r2SCAN+rVV10 run on tetragonal Cs3As6P (space group #76) finished: conventional cell volume (40 atoms) = 1478 Å³
LDA run on chalcopyrite BeSiAs2 finished: unit cell volume (16 atoms) = 295.3 Å³, volume per atom = 18.46 Å³
MACE-MPA-0 (machine-learned potential) run on ScWCr (space group Imma) finished: unit cell volume (Z = 4) = 200.4 Å³, volume per atom = 16.70 Å³
PBE run on monoclinic Zr3HfSi4 (space group #6) finished: cell volume = 140.7 Å³, number of atoms in the cell = 8
rigid-ion Morse (force field) run on cubic MgO (space group #216) finished: unit cell volume = 97.00 Å³, number of atoms in the cell = 8
LDA run on A15 AlMo3 (space group #223) finished: unit cell volume (Z = 2) = 117.2 Å³
SevenNet-0 (machine-learned potential) run on Nd2MnO4 (space group I4/mmm) finished: cell volume V = 202.4 Å³, number of formula units Z = 2
r²SCAN run on tetragonal TiNb2CN2 (space group #139) finished: unit cell volume (Z = 2) = 127.6 Å³, volume per atom = 10.64 Å³
HSE06 run on monoclinic Hg2MgSe3 (space group #9) finished: cell volume = 680.9 Å³, number of formula units Z = 4, volume per atom = 28.37 Å³
MACE-MPA-0+D3(BJ) (machine-learned potential) run on monoclinic SnHf2GeO8 (space group #6) finished: unit cell volume = 134.7 Å³, number of formula units Z = 1, volume per atom = 11.22 Å³
r²SCAN run on tetragonal Cd4ZnSe5 (space group #82) finished: conventional cell volume = 549.8 Å³, number of formula units Z = 2
r²SCAN run on Ta4RuC3 (space group P3m1) finished: cell volume (8 atoms) = 99.60 Å³
r2SCAN+rVV10 run on Y4RuNi3 (space group P4/mmm) finished: conventional cell volume (8 atoms) = 151.9 Å³, volume per atom = 18.99 Å³
r²SCAN run on tetragonal RuO2 (space group #136) finished: cell volume (Z = 2) = 62.56 Å³
r2SCAN+rVV10 run on CdI2-type SnSe2 finished: unit cell volume = 78.99 Å³, number of formula units Z = 1, volume per atom = 26.33 Å³
PET-MAD-S 1.6 (machine-learned potential) run on triclinic TaAsP (space group #2) finished: conventional cell volume (Z = 2) = 102.0 Å³
SevenNet-l3i5+D3(BJ) (machine-learned potential) run on rhombohedral Sb4Te3 (space group #166) finished: cell volume V (hexagonal axes) = 1304 Å³, number of atoms in the cell = 42
PBEsol run on rhombohedral B2Al3N3P2 (space group #160) finished: unit cell volume (hexagonal axes, 30 atoms) = 335.1 Å³
r2SCAN+U run on orthorhombic CrBiO4 (space group #63) finished: volume of the unit cell = 362.6 Å³, number of formula units Z = 4, volume per atom = 15.11 Å³
PET-MAD-S 1.6 (machine-learned potential) run on tetragonal LiNaTe (space group #131) finished: unit cell volume = 166.4 Å³, number of formula units Z = 2, volume per atom = 27.73 Å³
r2SCAN+SOC run on tetragonal ZnPdLaGe2 (space group #119) finished: unit cell volume = 193.4 Å³, number of atoms in the cell = 10
r²SCAN run on orthorhombic Ag5PS4 (space group #36) finished: unit cell volume (40 atoms) = 816.0 Å³, volume per atom = 20.40 Å³
PBE+D3 run on rhombohedral Ga2InBiO6 (space group #146) finished: cell volume V (hexagonal axes) = 372.3 Å³, number of formula units Z = 3
PBEsol run on tetragonal Al4La (space group #139) finished: volume of the unit cell = 207.7 Å³, number of formula units Z = 2